1. Ti3ON (space group Imm2), spin-orbit: if heavy: isotropic Eliashberg theory in r2SCAN r2SCAN superconducting transition temperature from isotropic Eliashberg theory including any spin-orbit correction 6.1 K